Calculated properties

According to r2SCAN with spin–orbit coupling, SrBi2O6 in P63/mcm, No. 193 has a spin splitting of the valence band of 0.00 meV, a valence-band spin-splitting constant of 0.00 eV Å, a CB spin splitting of 0.00 meV and a conduction-band spin-splitting constant α of 0.00 eV Å.
According to r2SCAN with spin–orbit coupling, BaZn2H6 in C2/m, No. 12 has a spin splitting of the valence band of 0.00 meV, a valence-band spin-splitting constant of 0.00 eV Å, a CB spin splitting of 0.00 meV and a conduction-band spin-splitting constant α of 0.00 eV Å.
According to r2SCAN with spin–orbit coupling, KGaP2O7 in P21/c, No. 14 has a spin splitting of the valence band of 0.00 meV, a valence-band spin-splitting constant of 0.00 eV Å, a CB spin splitting of 0.00 meV and a conduction-band spin-splitting constant α of 0.00 eV Å.
According to r2SCAN with spin–orbit coupling, TlCaScBr6 in P-31c, No. 163 has a spin splitting of the valence band of 0.00 meV, a valence-band spin-splitting constant of 0.00 eV Å, a CB spin splitting of 0.00 meV and a conduction-band spin-splitting constant α of 0.00 eV Å.
According to r2SCAN with spin–orbit coupling, C7H7N13O7 in P-1, No. 2 has a spin splitting of the valence band of 0.00 meV, a valence-band spin-splitting constant of 0.00 eV Å, a CB spin splitting of 0.00 meV and a conduction-band spin-splitting constant α of 0.00 eV Å.
At the r2SCAN with spin–orbit coupling level, CoAsS in Pmn21, No. 31 shows a spin splitting of the valence band of 14 meV and a CB spin splitting of 0.00 meV.
At the r2SCAN with spin–orbit coupling level, hexagonal BaAl2O4 in P63, No. 173 shows a spin splitting of the valence band of 0.00 meV and a CB spin splitting of 0.00 meV.
At the r2SCAN with spin–orbit coupling level, ZnScInSe3 in Cmcm, No. 63 shows a spin splitting of the valence band of 0.00 meV, a valence-band spin-splitting constant of 0.00 eV Å, a CB spin splitting of 0.00 meV and a conduction-band spin-splitting constant α of 0.00 eV Å.
At the r2SCAN with spin–orbit coupling level, ZnIn4P4S in R3m, No. 160 shows a spin splitting of the valence band of 0.00 meV and a CB spin splitting of 0.00 meV.
At the r2SCAN with spin–orbit coupling level, FrSb(PO4)2 in P-3 shows a spin splitting of the valence band of 0.00 meV, a valence-band spin-splitting constant of 0.00 eV Å, a CB spin splitting of 0.00 meV and a conduction-band spin-splitting constant α of 0.00 eV Å.
According to r2SCAN with spin–orbit coupling, Li2AuNpO6 in C2/m, No. 12 has a spin splitting of the valence band of 0.00 meV, a valence-band spin-splitting constant of 0.00 eV Å, a CB spin splitting of 0.00 meV and a conduction-band spin-splitting constant α of 0.00 eV Å.
At the r2SCAN with spin–orbit coupling level, BiTeO4 in Cc, No. 9 shows a spin splitting of the valence band of 7 meV, a valence-band spin-splitting constant of 0.21 eV Å, a CB spin splitting of 0.00 meV and a conduction-band spin-splitting constant α of 0.13 eV Å.
According to r2SCAN with spin–orbit coupling, Al2O3 in Pbca has a spin splitting of the valence band of 0.00 meV, a valence-band spin-splitting constant of 0.00 eV Å, a CB spin splitting of 0.00 meV and a conduction-band spin-splitting constant α of 0.00 eV Å.
According to r2SCAN with spin–orbit coupling, C12H24Si3 in Fdd2, No. 43 has a spin splitting of the valence band of 0.00 meV and a CB spin splitting of 1 meV.
According to r2SCAN with spin–orbit coupling, BaSn2IF5 in Pmma, No. 51 has a spin splitting of the valence band of 0.00 meV, a valence-band spin-splitting constant of 0.00 eV Å, a CB spin splitting of 0.00 meV and a conduction-band spin-splitting constant α of 0.00 eV Å.
At the r2SCAN with spin–orbit coupling level, BaCd2S3 in Cmc21, No. 36 shows a spin splitting of the valence band of 0.00 meV, a valence-band spin-splitting constant of 0.06 eV Å and a CB spin splitting of 0.00 meV.